r2SCAN run on In3Pd12Ge (P4/mmm) finished: CIELAB lightness L* = 85, a* (CIELAB colour) = 0.00, b* (CIELAB color) = 4, C*_ab = 4
r²SCAN + SOC run on CaH2P2O7 (C2/c), mobile electrons finished: Seebeck coefficient (1e+18 cm⁻³ doping, 300 K) = -411 μV/K, Seebeck coefficient (1e+19 cm⁻³ doping, 300 K) = -220 μV/K, Seebeck coefficient (1e+20 cm⁻³ doping, 300 K) = -72 μV/K
MACE-MPA-0 (machine-learned potential) run on PdPt2NiSc4 (R-3m) finished: Voigt–Reuss–Hill shear modulus = 40.63 GPa, E_Hill = 109.5 GPa, C11 = 177.1 GPa, C12 = 93.37 GPa, C13 = 87.39 GPa, C33 = 185.1 GPa
r²SCAN + SOC run on PtNiMnV (Pmmm) finished: Pt orbital moment for magnetization along the a axis = 0.045 Bohr magnetons
r2SCAN run on Ga2Co4Mn2C (I4/mmm) finished: CIELAB lightness L* = 76, a* (CIELAB colour) = -3, b* (CIELAB color) = 1, C*_ab = 3
r2SCAN run on LiThPdGe2 (I-4m2) finished: absorptive part of the interband relative permittivity at 3 eV = 16, absorptive part of the interband relative permittivity at 5 eV = 7.7
r²SCAN+U run on CoFeO(BO3) warwickite (Pnma) finished: N_v at 300 K = 3.8e+20 per cm³, splitting between the top valence band and the next same-spin band = 0.00 eV, absolute VBM↑–VBM↓ separation = 0.07 eV
r²SCAN with HSE06 band edges run on Ba4Sb6O19 (I23), silicon replacing antimony (remark: further charges may be stable) finished: free-to-bound emission linewidth at 300 K (electron capture in charge state 0) = 0.51 eV